monoclinic V4Pd4Ag3Au (C2) by PBEsol (remark: doubtful) => average distance from Au to its 12 nearest neighbors 2.747 Å, average distance from Ag to its 12 nearest neighbors 2.750 Å